1. MoO3 in Cmcm: rev-vdW-DF2 energy relative to the P21/m structure 17.53 meV/atom